First-principles data

CaScTa2O3N3 (R3); DFT-HSE06 (remark: without LO-TO splitting); ω_max(Γ) 956 cm-1
Ir₂Se₃ (iridium(III) selenide) (R3̄c); DFT-r2SCAN; shear modulus μ 77.4 GPa; elastic modulus 198 GPa; Poisson's ratio (μ) 0.28; ρ 10.8 g/cm^3; B 148 GPa; A_U 0.63
ScMoB3 (Cmcm); DFT-r2SCAN; Sc 3d projected DOS at the Fermi level (states/eV per Sc atom) 0.21; Mo 4d projected DOS at the Fermi level (states/eV per Mo atom) 0.44; B 2p projected DOS at the Fermi level (states/eV per B atom) 0.070
SrCaTeSe (R3m); DFT-r2SCAN; powder SHG coefficient 0.17 pm/V; largest nonlinear optical coefficient d with fundamental and second harmonic polarised in the same direction 0.21 pm/V; Miller's delta 0.002 pm/V
LiFeP₂O₇ (lithium iron(III) pyrophosphate) (P2₁), at 300 K; r2SCAN+U; single-grain lattice thermal conductivity κ_l (a axis, 100 nm grain) 3.1 W/m-K; single-grain lattice thermal conductivity κ_l (b axis, 100 nm grain) 2.6 W/m-K; c-axis lattice thermal conductivity of a single 100 nm grain 2.7 W/m-K
Rb4OIBr (Cmcm); r2SCAN+rVV10; electron effective mass 0.39 m_0
Cu₄InAu₃Sn₄ (I4̄2m); DFT-PBEsol; B_0 95 GPa
BaBiMgF7 (P21/c); r2SCAN shifted to the HSE06 gap + SOC; index of refraction at 12° to the a-axis for a wavelength of 589 nm 1.63; index of refraction at 589 nm for light polarized 16° from the c-axis 1.65; refractive index along the b axis at 589 nm 1.66